Calculated properties

hexagonal Mg3Al4C4S [#194] was studied in r2SCAN, where its unit cell volume equals 295.4 Å³, its number of atoms in the cell equals 24 and its volume per atom equals 12.31 Å³. Within PBEsol, LaAuAg [I4mm] is found to have a unit cell volume of 137.6 Å³ and a number of formula units Z of 2. Within r2SCAN, Cu2ZnGeTeS3 [Cm] is found to have a unit cell volume of 327.4 Å³ and a number of formula units Z of 2. trigonal ordered Mg0.5Hg0.5Te [#156] was studied in PET-MAD-S 1.6 (machine-learned potential), where its unit cell volume (4 atoms) equals 138.8 Å³.